Im-3m iron(110)/Im-3m radium(110) interface / r²SCAN+rVV10 / work per unit area to separate the interface into two free surfaces: 2.00 J/m2 / smallest cross-interface atomic separation: 3.01 Å / contact potential difference Φ(film) − Φ(substrate): 2.70 eV
P2/c zinc tungstate (110)/I4/mmm Sr₄As₂O(001) interface, fit 2 / r²SCAN+rVV10 / work per unit area to separate the interface into two free surfaces: 1.32 J/m2 / smallest cross-interface atomic separation: 2.38 Å / interface dipole barrier: 1.81 eV
P-3m1 calcium iodide (0001)/Pmc2₁ ScAlN₂(100) [wurtzite (11-20)] interface / r²SCAN+rVV10 / work per unit area to separate the interface into two free surfaces: 0.31 J/m2 / smallest cross-interface atomic separation: 3.21 Å / interface dipole barrier: -0.27 eV
C2/m niobium diarsenide (20-1)/C2/m tantalum diarsenide (10-1) interface, fit 4 / r²SCAN+rVV10 / work per unit area to separate the interface into two free surfaces: 1.34 J/m2 / smallest cross-interface atomic separation: 2.42 Å / contact potential difference Φ(film) − Φ(substrate): -0.0141 eV
Fm-3m aluminum(111)/I-42d silver gallium telluride (110) interface, fit 2 / r²SCAN+rVV10 (remark: this method failed a lab check: work of separation) / work per unit area to separate the interface into two free surfaces: 0.748 J/m2
P42/mnm ZnSb2O6(100) on P42/mnm TiO2(100) / r²SCAN+rVV10 / work per unit area to separate the interface into two free surfaces: 2.73 J/m2 / smallest cross-interface atomic separation: 1.91 Å / interface dipole barrier: 0.617 eV
Cmc2₁ dicesium trisulfide (010)/P2/c indium tantalate (110) interface / r²SCAN+rVV10 / work per unit area to separate the interface into two free surfaces: 0.623 J/m2 / smallest cross-interface atomic separation: 2.53 Å / interface dipole barrier: -1.69 eV
Pm-3m ZrIr3(110) on P21/c Ba3As14(010) / r²SCAN+rVV10 (remark: this method failed a lab check: work of separation) / work per unit area to separate the interface into two free surfaces: 3.29 J/m2